According to HSE06, with r²SCAN's spin-orbit correction, lanthanum stannate pyrochlore (wavelength: 193, thickness: 1200, diameter: 40, bias: 3, gap: HSE06, bands: semilocal) has a theoretical photodiode E_g of 4.39 eV.

At the HSE06, with r²SCAN's spin-orbit correction level, CaGeO3 wollastonite (P-1) (wavelength: 248, thickness: 2000, diameter: 50, bias: 3, gap: HSE06, bands: semilocal) shows a theoretical photodiode E_g of 5.42 eV.